DFT results

r2SCAN predicts that intermetallic Y4Ag3In (R-3m, #166) has an intensity reflection coefficient at 450 nm of 38 %, an intensity reflection coefficient at 550 nm of 42 %, an intensity reflection coefficient at 633 nm of 47 % and an intensity reflection coefficient at 650 nm of 47 %. r2SCAN gives intermetallic Ca2Ir3ZnGa4 (P-4m2, #115) an intensity reflection coefficient at 450 nm of 54 %, an intensity reflection coefficient at 550 nm of 59 %, an intensity reflection coefficient at 633 nm of 65 % and an intensity reflection coefficient at 650 nm of 67 %. r2SCAN predicts that intermetallic V2Mn (Cmcm, #63) has an intensity reflection coefficient at 450 nm of 55 %, an intensity reflection coefficient at 550 nm of 57 %, an intensity reflection coefficient at 633 nm of 60 % and an intensity reflection coefficient at 650 nm of 60 %. r2SCAN gives SrMg2Au (Cmcm) an intensity reflection coefficient at 450 nm of 68 %, an intensity reflection coefficient at 550 nm of 55 %, an intensity reflection coefficient at 633 nm of 58 % and an intensity reflection coefficient at 650 nm of 59 %. r2SCAN predicts that intermetallic Y3Pd8Au (R3m, #160) has an intensity reflection coefficient at 450 nm of 57 %, an intensity reflection coefficient at 550 nm of 56 %, an intensity reflection coefficient at 633 nm of 52 % and an intensity reflection coefficient at 650 nm of 52 %. r2SCAN gives intermetallic FrPtTl (C2/m, #12) an intensity reflection coefficient at 450 nm of 42 %, an intensity reflection coefficient at 550 nm of 42 %, an intensity reflection coefficient at 633 nm of 43 % and an intensity reflection coefficient at 650 nm of 42 %. r2SCAN gives Tm (R-3m) an intensity reflection coefficient at 450 nm of 52 %, an intensity reflection coefficient at 550 nm of 52 %, an intensity reflection coefficient at 633 nm of 55 % and an intensity reflection coefficient at 650 nm of 55 %. r2SCAN gives Pd3Cd (I4/mmm) an intensity reflection coefficient at 450 nm of 55 %, an intensity reflection coefficient at 550 nm of 60 %, an intensity reflection coefficient at 633 nm of 63 % and an intensity reflection coefficient at 650 nm of 63 %. r2SCAN predicts that intermetallic Sc3Pd2Au3 (P-62m, #189) has an intensity reflection coefficient at 450 nm of 46 %, an intensity reflection coefficient at 550 nm of 51 %, an intensity reflection coefficient at 633 nm of 50 % and an intensity reflection coefficient at 650 nm of 52 %. r2SCAN predicts that ordered Hf0.5Zr0.5Pt3 (P63/mmc, #194) has an intensity reflection coefficient at 450 nm of 56 %, an intensity reflection coefficient at 550 nm of 55 %, an intensity reflection coefficient at 633 nm of 55 % and an intensity reflection coefficient at 650 nm of 55 %. r2SCAN+rVV10 predicts that TiNb2Se6 (titanium niobium selenide) (C2/m, #12) has an intensity reflection coefficient at 450 nm of 25 %, an intensity reflection coefficient at 550 nm of 32 %, an intensity reflection coefficient at 633 nm of 43 % and an intensity reflection coefficient at 650 nm of 44 %. r2SCAN predicts that Ti3V2B6 (titanium vanadium boride) (Cmmm, #65) has an intensity reflection coefficient at 450 nm of 50 %, an intensity reflection coefficient at 550 nm of 49 %, an intensity reflection coefficient at 633 nm of 49 % and an intensity reflection coefficient at 650 nm of 50 %. r2SCAN gives Sr2LaIn (P4mm) an intensity reflection coefficient at 450 nm of 50 %, an intensity reflection coefficient at 550 nm of 55 %, an intensity reflection coefficient at 633 nm of 61 % and an intensity reflection coefficient at 650 nm of 62 %. r2SCAN gives YScNiRh (F-43m) an intensity reflection coefficient at 450 nm of 36 %, an intensity reflection coefficient at 550 nm of 37 %, an intensity reflection coefficient at 633 nm of 47 % and an intensity reflection coefficient at 650 nm of 48 %. r2SCAN predicts that ordered La3Sn0.5Ge0.5 (P4/mmm, #123) has an intensity reflection coefficient at 450 nm of 53 %, an intensity reflection coefficient at 550 nm of 61 %, an intensity reflection coefficient at 633 nm of 61 % and an intensity reflection coefficient at 650 nm of 60 %. r2SCAN predicts that ScTiSi (P-62m) has an intensity reflection coefficient at 450 nm of 50 %, an intensity reflection coefficient at 550 nm of 47 %, an intensity reflection coefficient at 633 nm of 47 % and an intensity reflection coefficient at 650 nm of 49 %. r2SCAN gives Ba2NiCuAs2 (barium nickel copper arsenide) (P-6m2, #187) an intensity reflection coefficient at 450 nm of 27 %, an intensity reflection coefficient at 550 nm of 35 %, an intensity reflection coefficient at 633 nm of 33 % and an intensity reflection coefficient at 650 nm of 32 %. r2SCAN predicts that Hf2AuSb3 (hafnium gold antimonide) (P-4m2, #115) has an intensity reflection coefficient at 450 nm of 41 %, an intensity reflection coefficient at 550 nm of 43 %, an intensity reflection coefficient at 633 nm of 55 % and an intensity reflection coefficient at 650 nm of 56 %. r2SCAN gives Mg2Ge (dimagnesium germanide) (P4/nmm, #129) an intensity reflection coefficient at 450 nm of 64 %, an intensity reflection coefficient at 550 nm of 58 %, an intensity reflection coefficient at 633 nm of 53 % and an intensity reflection coefficient at 650 nm of 52 %. r2SCAN predicts that intermetallic YPd4AuAl2 (I4/mmm, #139) has an intensity reflection coefficient at 450 nm of 52 %, an intensity reflection coefficient at 550 nm of 52 %, an intensity reflection coefficient at 633 nm of 49 % and an intensity reflection coefficient at 650 nm of 50 %. r2SCAN gives intermetallic Sr2Au3Zn (Fmmm, #69) an intensity reflection coefficient at 450 nm of 50 %, an intensity reflection coefficient at 550 nm of 52 %, an intensity reflection coefficient at 633 nm of 48 % and an intensity reflection coefficient at 650 nm of 49 %. r2SCAN gives intermetallic Y4RuAg (F-43m, #216) an intensity reflection coefficient at 450 nm of 58 %, an intensity reflection coefficient at 550 nm of 58 %, an intensity reflection coefficient at 633 nm of 53 % and an intensity reflection coefficient at 650 nm of 52 %. r2SCAN predicts that Fe2Co4Zn2C (iron cobalt zinc carbide) (I4/mmm, #139) has an intensity reflection coefficient at 450 nm of 46 %, an intensity reflection coefficient at 550 nm of 52 %, an intensity reflection coefficient at 633 nm of 56 % and an intensity reflection coefficient at 650 nm of 57 %. r2SCAN predicts that intermetallic ZrPtSn (P63mc, #186) has an intensity reflection coefficient at 450 nm of 47 %, an intensity reflection coefficient at 550 nm of 53 %, an intensity reflection coefficient at 633 nm of 51 % and an intensity reflection coefficient at 650 nm of 50 %. r2SCAN gives SrGaF6 (Fm-3m) an intensity reflection coefficient at 450 nm of 2 %, an intensity reflection coefficient at 550 nm of 2 %, an intensity reflection coefficient at 633 nm of 1 % and an intensity reflection coefficient at 650 nm of 1 %. r2SCAN+rVV10 gives Sr4BiP2 (strontium bismuth phosphide) (I-42d, #122) an intensity reflection coefficient at 450 nm of 36 %, an intensity reflection coefficient at 550 nm of 25 %, an intensity reflection coefficient at 633 nm of 18 % and an intensity reflection coefficient at 650 nm of 16 %. r2SCAN+rVV10 gives WTeSe (C2/m) an intensity reflection coefficient at 450 nm of 37 %, an intensity reflection coefficient at 550 nm of 34 %, an intensity reflection coefficient at 633 nm of 34 % and an intensity reflection coefficient at 650 nm of 34 %. r2SCAN gives MgHf2Pd3 (P-3m1) an intensity reflection coefficient at 450 nm of 32 %, an intensity reflection coefficient at 550 nm of 35 %, an intensity reflection coefficient at 633 nm of 52 % and an intensity reflection coefficient at 650 nm of 55 %. r2SCAN predicts that intermetallic SrY4Pd5 (P4/mmm, #123) has an intensity reflection coefficient at 450 nm of 36 %, an intensity reflection coefficient at 550 nm of 52 %, an intensity reflection coefficient at 633 nm of 61 % and an intensity reflection coefficient at 650 nm of 62 %. r2SCAN gives Hf3Ir5B2 (hafnium iridium boride) (P4/mbm, #127) an intensity reflection coefficient at 450 nm of 50 %, an intensity reflection coefficient at 550 nm of 45 %, an intensity reflection coefficient at 633 nm of 50 % and an intensity reflection coefficient at 650 nm of 52 %. r2SCAN predicts that Ba2Ca3Si7 (P-62m) has an intensity reflection coefficient at 450 nm of 43 %, an intensity reflection coefficient at 550 nm of 38 %, an intensity reflection coefficient at 633 nm of 33 % and an intensity reflection coefficient at 650 nm of 34 %. r2SCAN gives Ti4N (titanium nitride) (Pm-3m, #221) an intensity reflection coefficient at 450 nm of 52 %, an intensity reflection coefficient at 550 nm of 46 %, an intensity reflection coefficient at 633 nm of 52 % and an intensity reflection coefficient at 650 nm of 52 %.